With HSE06 with spin–orbit coupling, we obtain for n-type conduction in Ga2ZnSiAs4 (space group #121) a 600 K Seebeck coefficient when doped to 1e+18 carriers per cubic centimeter of -470 μV K⁻¹, a 600 K Seebeck coefficient when doped to 1e+19 carriers per cubic centimeter of -281 μV K⁻¹, a 600 K Seebeck coefficient when doped to 1e+20 carriers per cubic centimeter of -150 μV K⁻¹ and a 600 K Seebeck coefficient when doped to 1e+21 carriers per cubic centimeter of -82 μV K⁻¹.

With GGA-PBEsol, we obtain for In3Al2P4Sb (space group R3m) (+3% biaxial strain in the (0001) plane) a mean density of states in a window of roughly ±0.2 eV centred on EF of 0.034 states/eV per atom, a strain energy of 17.02 meV per atom and a half-trace of the in-plane stress tensor (compression negative) of 3.572 GPa.